{"formula": "gadolinium orthoniobate", "sg": "#15", "case": "Bi_Nb, 1 in 4", "xc": "mBEEF", "cell spin magnetic moment [Bohr magnetons]": 28, "maximum atom-resolved spin moment [Bohr magnetons]": 6.823}
{"formula": "Ga2CS", "sg": "I-42d", "xc": "DFT (r2SCAN)", "heat of formation [eV per atom]": -0.3}
{"formula": "Ce5O4N", "sg": "#87", "xc": "hybrid DFT (HSE06)", "magnitude of the largest Ce magnetic moment within atomic spheres [Bohr magnetons]": 0.93}
{"formula": "Tl2AgCuF8", "sg": "P-1", "xc": "r²SCAN+U", "DOS at E_F [per eV per atom]": 0.11}